First-principles data

At the r2SCAN with HSE06 band edges level, interstitial H in ZnSe2O5 in Pbcn shows a transition level above valence band (+1/-1) of 2.68 eV and a transition level below conduction band (+1/-1) of 1.72 eV. According to DFT-HSE06, a S interstitial in rhombohedral HfS2 (hafnium disulfide) in R-3m, rhombohedral has a transition level above valence band (+2/0) of 0.53 eV and a transition level below conduction band (+2/0) of 1.29 eV. According to r2SCAN with HSE06 band edges, interstitial C in B-Ta2O5 in C2/c has a transition level above valence band (0/-1) of 3.79 eV, a transition level below conduction band (0/-1) of 0.90 eV, a transition level above valence band (-1/-2) of 3.95 eV and a transition level below conduction band (-1/-2) of 0.74 eV. At the DFT-HSE06 level, a Bi interstitial in monoclinic RbBiCr4O14 in P2_1/c, monoclinic (remark: further charges may be stable) shows a transition level above valence band (+2/+1) of 1.49 eV, a transition level below conduction band (+2/+1) of 1.94 eV, a transition level above valence band (+1/0) of 2.62 eV and a transition level below conduction band (+1/0) of 0.80 eV. At the r2SCAN with HSE06 band edges level, Mg incorporated on the Li sublattice in orthorhombic Li4GeO4 (lithium orthogermanate) in Cmcm, orthorhombic (site 8e at 0.16 0 0) shows a transition level above valence band (+1/-1) of 5.58 eV and a transition level below conduction band (+1/-1) of 0.61 eV. At the r2SCAN with HSE06 band edges level, a Ta vacancy in wolframite indium tantalate (remark: further charges may be stable) shows a transition level above valence band (0/-1) of 2.03 eV and a transition level below conduction band (0/-1) of 3.27 eV. According to DFT-r2SCAN, Ti incorporated on the W sublattice in 2H-tungsten diselenide has a transition level above valence band (0/-1) of 0.12 eV and a transition level above valence band (-1/-2) of 0.51 eV. According to DFT-HSE06, Se on P's site in Ca5P8 in C2/m (site 4i at 0.28 0 0.74) (remark: further charges may be stable) has a transition level above valence band (+1/-1) of 1.43 eV and a transition level below conduction band (+1/-1) of 0.45 eV. At the r2SCAN with HSE06 band edges level, Li incorporated on the Sr sublattice in tetragonal SrCrO4 (strontium chromate) in I4_1/a, tetragonal shows a transition level above valence band (+1/-1) of 1.06 eV and a transition level below conduction band (+1/-1) of 2.79 eV. According to r2SCAN with HSE06 band edges, an O vacancy in monoclinic Li2HfO3 (lithium hafnate) in C2/c, monoclinic (site 8f at 0.23 0.42 0.51) has a transition level above valence band (-1/-2) of 5.92 eV. According to r2SCAN with HSE06 band edges, Cr incorporated on the Mg sublattice in tetragonal Mg4CdS5 in I-4m2, tetragonal (site 4e at 0 0 0.4) has a transition level above valence band (+2/+1) of 0.60 eV, a transition level below conduction band (+2/+1) of 3.14 eV, a transition level above valence band (+1/0) of 1.59 eV, a transition level below conduction band (+1/0) of 2.14 eV, a transition level above valence band (0/-1) of 3.08 eV and a transition level below conduction band (0/-1) of 0.66 eV. At the DD-RSH-CAM level, Ta on In's site in ZnInGaO4 in R3m (remark: further charges may be stable) shows a transition level above valence band (+2/+1) of 4.36 eV, a transition level below conduction band (+2/+1) of 0.11 eV, a transition level above valence band (+1/0) of 4.44 eV and a transition level below conduction band (+1/0) of 0.03 eV. At the r2SCAN with HSE06 band edges level, La on Ca's site in CaSb10O10S6 in C2/c (remark: further charges may be stable; The perfect crystal gains by a distortion that a defect or a carrier set off in another calculation, so it is probably unstable at 0 K, and these numbers are for the undistorted form) shows a transition level above valence band (+1/0) of 2.44 eV and a transition level below conduction band (+1/0) of 0.07 eV. At the r2SCAN with HSE06 band edges level, Co incorporated on the W sublattice in β-La2WO6 in P2_12_12_1, orthorhombic (site 4a at 0.05 0.73 0.82) (remark: further charges may be stable) shows a transition level above valence band (-2/-3) of 2.61 eV, a transition level below conduction band (-2/-3) of 2.14 eV, a transition level above valence band (-3/-4) of 3.45 eV and a transition level below conduction band (-3/-4) of 1.30 eV. At the DFT-HSE06 level, N incorporated on the O sublattice in orthorhombic CaSe2O5 (calcium diselenite) in Pbca, orthorhombic (site 8c at 0.24 0.13 0.77) shows a transition level above valence band (0/-1) of 1.74 eV and a transition level below conduction band (0/-1) of 3.16 eV. According to DFT-HSE06, Mg on B's site next to N on B's site in h-BN in P63/mmc has a transition level above valence band (+2/+1) of 0.27 eV, a transition level below conduction band (+2/+1) of 5.28 eV, a transition level above valence band (+1/0) of 1.87 eV, a transition level below conduction band (+1/0) of 3.68 eV, a transition level above valence band (0/-1) of 3.49 eV and a transition level below conduction band (0/-1) of 2.06 eV. At the r2SCAN+rVV10 with HSE06 band edges level, a S vacancy in tetragonal RbNaS in P4/nmm, tetragonal (remark: further charges may be stable) shows a transition level above valence band (+2/+1) of 1.17 eV, a transition level below conduction band (+2/+1) of 2.30 eV, a transition level above valence band (+1/0) of 2.50 eV and a transition level below conduction band (+1/0) of 0.96 eV. According to DD-RSH-CAM, an O vacancy in monoclinic CaP2O6 (calcium metaphosphate) in Cc, monoclinic (site 4a at 0.16 0.22 0.65) (remark: further charges may be stable) has a transition level above valence band (+2/0) of 5.02 eV and a transition level below conduction band (+2/0) of 5.48 eV. According to DFT-HSE06, interstitial H in monoclinic Tl2TeO3 (thallium tellurite) in P2_1/c, monoclinic has a transition level above valence band (+1/-1) of 2.62 eV and a transition level below conduction band (+1/-1) of 0.48 eV. At the r2SCAN with HSE06 band edges level, Li incorporated on the Mg sublattice in tilasite (CaMg(AsO4)F) (remark: further charges may be stable) shows a transition level above valence band (0/-1) of 1.76 eV and a transition level below conduction band (0/-1) of 4.55 eV. At the r2SCAN with HSE06 band edges level, N on the Si site in monoclinic BaSi7N10 in Pc, monoclinic (site 2a at 0.42 0.03 0.34) (remark: further charges may be stable) shows a transition level above valence band (+1/-1) of 1.45 eV, a transition level below conduction band (+1/-1) of 3.82 eV, a transition level above valence band (-1/-2) of 3.31 eV, a transition level below conduction band (-1/-2) of 1.97 eV, a transition level above valence band (-2/-3) of 3.77 eV and a transition level below conduction band (-2/-3) of 1.50 eV. At the PBE0 level, S on O's site next to interstitial Li in α-quartz SiO2 in P3221 (remark: S_O–Li_i(+1) is lower with its parts further apart; the host may rearrange around S_O–Li_i(-1)) shows a transition level above valence band (+1/-1) of 6.54 eV. At the r2SCAN with HSE06 band edges level, interstitial H in tetragonal Ba2CaWO6 (barium calcium tungstate) in I4/m, tetragonal (remark: further charges may be stable) shows a transition level above valence band (+1/0) of 3.73 eV and a transition level below conduction band (+1/0) of 0.60 eV. According to DFT-HSE06, an I vacancy in alpha-titanium nitride iodide in Pmmn, orthorhombic has a transition level above valence band (+1/0) of 0.55 eV and a transition level below conduction band (+1/0) of 0.00 eV.